Computed values

Compound, Symmetry, Functional, Result
TaV₂In, "P6₃/mmc, hexagonal", r2SCAN, cell volume 142.1 Å³; number of atoms in the cell 8
TaNbRh6, P4/mmm, r2SCAN, cell volume 115.9 Å³; number of atoms in the cell 8
paratellurite (tellurium dioxide), -, HSE06, cell volume 184.3 Å³; number of formula units Z 4
SnBi₂, "R-3m, rhombohedral", r2SCAN, cell volume (hexagonal axes) 2061 Å³; number of atoms in the cell 54
NiGa, Cmcm, HISS, cell volume 98.90 Å³; number of atoms in the cell 8; volume per atom 12.36 Å³
TaRuCN, P4/mmm, LDA, cell volume (4 atoms) 40.42 Å³; volume per atom 10.10 Å³
Zr₄RuPd, "P4/mmm, tetragonal", PET-OMat-S (machine-learned potential), cell volume 118.0 Å³; number of atoms in the cell 6; volume per atom 19.67 Å³
Pb₆OS₅, "C2/m, monoclinic", PBE, cell volume (24 atoms) 608.9 Å³
RbNdO₂, "R-3m, rhombohedral", r2SCAN, "cell volume (hexagonal axes, 12 atoms) 226.7 Å³; volume per atom 18.89 Å³"
AuIn2, Fm-3m, PBE, cell volume (Z = 4) 297.2 Å³; volume per atom 24.77 Å³
La₂AuAs₄, "Pm, monoclinic", r2SCAN, cell volume 173.8 Å³; number of atoms in the cell 7; volume per atom 24.83 Å³
MgAg₁₂Ga₃, "P4/mmm, tetragonal", r2SCAN, cell volume (16 atoms) 273.0 Å³; volume per atom 17.06 Å³
AgCdI₃, "C2/m, monoclinic", r²SCAN+D3(BJ), cell volume (Z = 4) 698.9 Å³
KBa₃SrSiS₄, "I-4, tetragonal", r2SCAN, cell volume 2636 Å³; number of atoms in the cell 80; volume per atom 32.95 Å³
ordered GaP₀.₂₅As₀.₅Sb₀.₂₅, "P-42m, tetragonal", PET-OMAD-S (machine-learned potential), cell volume (8 atoms) 187.1 Å³
NbRu3B, Pm-3m, MS2, cell volume (5 atoms) 65.77 Å³
MnPd4Sn, C2/m, r2SCAN, cell volume (Z = 2) 188.8 Å³; volume per atom 15.73 Å³
CaMn₂B₆, "Immm, orthorhombic", r2SCAN, cell volume 165.8 Å³; number of atoms in the cell 18; volume per atom 9.210 Å³
La₂AgAl₄Ge₃, "P-4m2, tetragonal", r2SCAN, cell volume (10 atoms) 207.7 Å³
lithium pyrosilicate, "P-42₁m, tetragonal", r2SCAN, cell volume 285.9 Å³; number of atoms in the cell 30; volume per atom 9.530 Å³
SnGeO4, Cmmm, SCAN, cell volume 128.5 Å³; number of atoms in the cell 12; volume per atom 10.71 Å³
MgZr₂O₅, "Cmcm, orthorhombic", r2SCAN, cell volume 430.7 Å³; number of atoms in the cell 32
YCuMg₅, "P4/mmm, tetragonal", PBEsol, cell volume (Z = 1) 156.9 Å³
tin telluride, "R3m, rhombohedral", r2SCAN, "cell volume (hexagonal axes, 6 atoms) 195.5 Å³"